Computed values

intermetallic LaTi2Al20 (space group Fd-3m) | r2SCAN | average volume of lanthanum atoms by Bader partitioning 21.4 Å3 | average volume of titanium atoms by Bader partitioning 11.4 Å3 | average volume of aluminum atoms by Bader partitioning 17.5 Å3
La2GaBi4 (space group P-4m2) | r2SCAN+rVV10 | wavelength at the reflectance minimum 500 nm | reflectivity at the bottom of the spectral dip 49 %
intermetallic Sc3RuRh2Ga3 (space group P-62m) | r2SCAN | shear modulus G 31.8 GPa | Young's modulus (Y) 88.3 GPa | Poisson's ratio 0.39 | mass density 7.28 g/cm³ | bulk modulus B 121 GPa | Ranganathan–Ostoja-Starzewski anisotropy index 1.5
δ-uranic oxide | r2SCAN+U | total magnetic moment per atom 0.0 μB/atom
intermetallic Ta2Ru2NiCo3 (space group C2/m) | PBEsol | average volume per atom 13 Å3/atom
LaRu2CP (space group Cmcm) | r2SCAN | Ru–C nearest-neighbor distance 1.87 Å | Ru–P nearest-neighbor distance 2.46 Å | La–C nearest-neighbor distance 2.73 Å
yttrium manganese sulfide (YMnS3) (space group Pnma) | r2SCAN | Mn–S nearest-neighbor distance 2.32 Å | Y–S nearest-neighbor distance 2.80 Å
francium yttrium silver iodide (Fr2YAgI6) (space group Fm-3m) | r2SCAN with spin–orbit coupling | SOC-corrected r2SCAN band gap 2.89 eV
Ge2Ru4Si2TaZr2 (space group Immm) | HISS | density of states within about 0.4 eV of the Fermi energy 0.287 states/eV per atom
paraelectric antimony sulphoiodide | r2SCAN and r2SCAN+rVV10 | highest polar LO phonon frequency 330 cm^-1
intermetallic Mg3Rh (space group P6_3cm) | r2SCAN | n(Rh 4d) per atom summed over filled states 9.1 | occupied Rh 4d band center relative to the Fermi level -2.11 eV
francium antimonide (Fr2Sb3) (space group Fmmm) | r2SCAN+rVV10 | average volume of francium atoms by Bader partitioning 47.8 Å3 | average volume of antimony atoms by Bader partitioning 49.2 Å3
Sr5Ag (space group P4/mmm), +2% biaxial strain in the (100) plane | r2SCAN+SOC | density of states within about 0.2 eV of the Fermi energy 1.121 states/eV per atom
intermetallic Ag4Zn3Ga4 (space group Pmmm) | r2SCAN | density of states at the Fermi energy 0.29 per eV per atom
ScGe/Ge(111) | r2SCAN | interfacial energy 0.892 J/m2
platinum iridium telluride (PtIrTe4) (space group P2/m) | r2SCAN+rVV10 (remark: metallic, and in good metals electrons carry most of the heat) | Pugh's ductility index (B/G) 1.70 | longitudinal sound velocity 3.30 km/s | vt 1.89 km/s | mean sound velocity vm 2.10 km/s | characteristic Debye temperature Θ 215 K | minimum lattice thermal conductivity 0.47 W m-1 K-1